According to MACE-MPA-0 (machine-learned potential), cubic GaMnNiPt (space group F-43m, No. 216) has a cell volume (Z = 4) of 221.4 Å³. According to PET-OMat-S (machine-learned potential), rhombohedral GeSSc2 (space group R-3m, No. 166) has a cell volume (hexagonal axes) of 234.2 Å³, a number of atoms in the cell of 12 and a volume per atom of 19.52 Å³.